Br2 La5 O5 P3 Zn3 in P4/nmm / r²SCAN / volume per atom: 19.6 Å3/atom
At2 Sn2 Te1 in R-3m, at T = 300 K / r2SCAN+rVV10 / ω at 50% κph accumulation (100 nm grains): 28 cm-1 / ω at 90% κph accumulation (100 nm grains): 80 cm-1